DFT results

Pr3Si6N11 [No. 100] / r²SCAN / root-mean-square displacement of Pr along one axis at 298 K 0.064 Å / root-mean-square displacement of Si along one axis at 298 K 0.053 Å / root-mean-square displacement of N along one axis at 298 K 0.068 Å
CuAu-ordered In0.5Al0.5As [No. 115] / r²SCAN+rVV10 / root-mean-square displacement of In along one axis at 298 K 0.103 Å / root-mean-square displacement of Al along one axis at 298 K 0.098 Å / root-mean-square displacement of As along one axis at 298 K 0.094 Å